DFT results

Boltzmann equation in r2SCAN gives AlScO3 (space group P6_3cm) (temperature: 300, grain: 20) a κl,avg (300 K, phonon BTE, r2SCAN) of 17.44 W/mK, a smallest eigenvalue of the κL tensor at room temperature (r2SCAN-BTE) of 17.10 W/mK, a ratio of maximum to minimum directional lattice thermal conductivity at room temperature from the Boltzmann transport equation with the r2SCAN functional of 1.06, a mean ratio of phonon line width to phonon frequency at room temperature (DFT-BTE, r2SCAN) of 1.30 %, a relative coherence contribution to the lattice thermal conductivity at room temperature (BTE, r2SCAN) of 6.00 % and a mean phonon thermal conductivity κph at room temperature and 20 nm grain size calculated with the r2SCAN functional of 6 W/mK.
r2SCAN meta-GGA gives Sr2In3Sn (space group Cm) an interband imaginary permittivity ε″ at 0.5 eV of 34, an interband imaginary permittivity ε″ at 0.75 eV of 34, an interband imaginary permittivity ε″ at 1 eV of 30, an interband imaginary permittivity ε″ at 1.25 eV of 29, an interband imaginary permittivity ε″ at 1.5 eV of 26 and an interband imaginary permittivity ε″ at 2 eV of 28.